Simulation summary

formula & space group & case & functional & remark & result \\
\hline
Sc5Mg2RuRh2 & P4/mbm & 99Ru Mössbauer spectrum & DFT (r2SCAN) & - & isomer shift against Ru metal (Ru) 0.16 mm/s; quadrupole coupling (Ru) -0.71 mm/s; field gradient Vzz (Ru) -9.11 ×10²¹ V/m²; field gradient's asymmetry (Ru) 0.00 \\
tetragonal ordered Mg₀.₂₅Zn₀.₇₅S & I-42m, no. 121 & holes & HSE06 with spin–orbit coupling & - & Seebeck coefficient at 300 K (doping 1e+18 per cm³) 590 μV/K; Seebeck coefficient at 300 K (doping 1e+19 per cm³) 394 μV/K; Seebeck coefficient at 300 K (doping 1e+20 per cm³) 211 μV/K; Seebeck coefficient at 300 K (doping 1e+21 per cm³) 77 μV/K \\
monoclinic SnGe₂F₆ & C2/c, no. 15 & - & r²SCAN+rVV10 & - & computed least direct gap 4.01 eV; computed band gap with spin-orbit coupling 3.83 eV \\
cubic V₂TcFe & Fm-3m, no. 225 & - & DFT (r2SCAN) & - & bulk modulus 171 GPa \\
hexagonal Al₃BC₃ & P6₃cm, no. 185 & carbon self-interstitial & DD-RSH-CAM & - & transition level above valence band (+2/+1) 0.71 eV; transition level below conduction band (+2/+1) 2.20 eV; transition level above valence band (+1/-2) 1.39 eV; transition level below conduction band (+1/-2) 1.53 eV; transition level above valence band (-2/-3) 2.78 eV; transition level below conduction band (-2/-3) 0.13 eV \\
monoclinic Ge₁₁C & C2, no. 5 & (100) slab, thickness t = 4.1 Å & DFT (r2SCAN) & doubtful & work function 4.69 eV \\
rhombohedral PbRe₂O₆ & R-3m, no. 166 & - & DFT (r2SCAN) & - & bulk modulus 120 GPa \\
SrTiO₃(110) (Pm-3m)/Rb₂PtC₂(10-10) (P-3m1) & - & - & r²SCAN+rVV10 with HSE06 band edges & - & valence offset (film less substrate) -3.24 eV; conduction offset (film less substrate) -1.39 eV \\
Cmcm FeAl6(100) on R-3m CdCN2(01-12) & - & - & r²SCAN+rVV10 & - & shortest distance across 1.88 Å; interface dipole 0.0611 eV \\
CrNiRuRh & Pmmm & - & DFT (r2SCAN) & - & electrons per atom (filled shells, Rh 4d) 8.3; band centre from the Fermi level (filled shells, Rh 4d) -3.17 eV \\
tetragonal HfFe₂Pd₉ & P4/mmm, no. 123 & +2% equibiaxial strain in (110) & HSE12s & - & density of states within about 0.4 eV of the Fermi level 0.298 states/eV per atom; spin polarisation near the Fermi level -18.39 %; largest spin moment on one atom 4.092 μB \\
GeO₂(10-11) (P3₁21) deposited on Ar(100) (Fm-3m) & - & - & r²SCAN+rVV10 & - & shortest distance across 3.26 Å \\